Computed values

[DFT-r2SCAN] tetragonal La₃N₁₁Si₆ in P4bm, No. 100: B/G = 1.56, longitudinal acoustic velocity = 7.87 km/s, shear-wave speed cs = 4.63 km/s, average elastic wave velocity vm = 5.13 km/s, Debye temp. = 657 K, minimum lattice thermal conductivity κ_min = 1.8 W m⁻¹ K⁻¹
[DD-r2SCANH] rhombohedral O₈PbSe₂Tl₂ in R3̄m, No. 166: calculated electronic band gap = 6.3 eV
[DFT-r2SCAN] orthorhombic Al₇AsP₆ in Imm2, No. 44, point defect Si_Al (site 1 of 4), site fraction 1/14 (remark: doubtful): net spin magnetization integrated over the cell = 0.315 μB, largest on-site spin moment = 0.017 μB
[optB88-vdW] rhombohedral magnesium hafnium tin oxide (Mg₂HfSnO₆) in R3, No. 146, neutral point defect Va_Sn, periodic cell with 40 atoms: calculated largest eigenvalue gap in the neighborhood of the Fermi level = 3.128 eV, calculated HOMO-LUMO gap = 0.000 eV
[r2SCAN+rVV10] tetragonal CdCu₂GeTe₄ in I4̄2m, No. 121, (001) facet, half a plane of Cu termination above 2 Te: outward shift δz of outer Cu atoms with respect to mid-slab = -1.25 Å
[DFT-r2SCAN] orthorhombic intermetallic Cu₈Zn₂Al in Immm, No. 71: bare Drude plasma energy = 7.71 eV, minimum unscreened ħω_p over polarizations = 7.21 eV, first (lowest) plasmon energy = 11.23 eV, plasmonic quality factor −ε1/ε2 at 633 nm = 3.2, percentage of solar radiation absorbed by an opaque slab = 18 %, T_lum (film thickness 10 nm) = 47 %
[r2SCAN+U] monoclinic cobalt rhodium fluoride (CoRhF₆) in C2, No. 5: average electron effective mass = 3.70 mₑ
[r2SCAN+rVV10] MAX-phase InNZr₂: bulk modulus = 147 GPa
[r2SCAN+U+rVV10] hexagonal cesium manganese iodide (CsMnI₃) in P6₃/mmc, No. 194: average electron effective mass = 1.40 mₑ
[r2SCAN+rVV10] amorphous 55.1HfO₂·32.6TiO₂·12.4Al₂O₃ (remark: a learned potential made the glass; this method failed its lab check; its conductivities tend to be low): 100 K thermal conductivity by the Allen-Feldman (AF) method = 0.380 W m⁻¹ K⁻¹, 150 K thermal conductivity by the Allen-Feldman (AF) method = 0.562 W m⁻¹ K⁻¹, 200 K thermal conductivity by the Allen-Feldman (AF) method = 0.707 W m⁻¹ K⁻¹, 250 K thermal conductivity by the Allen-Feldman (AF) method = 0.816 W m⁻¹ K⁻¹, 400 K thermal conductivity by the Allen-Feldman (AF) method = 0.999 W m⁻¹ K⁻¹, 500 K thermal conductivity by the Allen-Feldman (AF) method = 1.06 W m⁻¹ K⁻¹
[DFT-r2SCAN] BaPd2Ge in Cmcm: reflectance dip wavelength = 420 nm, reflectivity at the dip = 39 %
[r2SCAN+rVV10] monoclinic P₄PtSi₂ in P2/m, No. 10: calculated electronic band gap = 0.3 eV
[r2SCAN+U+rVV10] CoCrCl6 in C2: energy cost of exfoliation per unit area (ΔE_exf) = 13.6 meV/Å^2, exfoliation energy = 51 meV/atom, monolayer ionization energy = 7.74 eV, electron affinity EEA of the free-standing monolayer = 5.51 eV
[DFT-r2SCAN] tetragonal intermetallic Ca₅Cu₂Zn in I4/mcm, No. 140: energy width ΔE of the hyperbolic window = 0.00 eV, average interband ε₂ between 800 and 2500 nm = 36
[HSE06 + spin-orbit coupling] rhombohedral B₃₆CCa₃Si₉ in R3m, No. 160, electrons: maximum power factor per unit relaxation time (PF/τ) at 300 K = 5.1 ×10¹⁰ W/(m K² s), maximum power factor per unit relaxation time (PF/τ) at 600 K = 12 ×10¹⁰ W/(m K² s), maximum power factor per unit relaxation time (PF/τ) at 900 K = 20 ×10¹⁰ W/(m K² s)
[DFT-r2SCAN] tetragonal intermetallic RhIr₃Ga₄ in P4/mmm, No. 123: average Bader charge of Rh = -0.55 e, average Bader charge of Ir = -0.92 e, average Bader charge of Ga = 0.83 e